Computed values

CsK3ZnSb2 (P63/mmc) was studied in HSE06 hybrid DFT, where its calculated bandgap equals 1.7 eV.
Within r2SCAN+rVV10 with HSE06 band edges, HfS3/PtSTe bilayer (remark: this method failed a lab check: barrier for holes) is found to have a valence band offset ΔEv (positive if lower in the top layer) of 1.54 eV.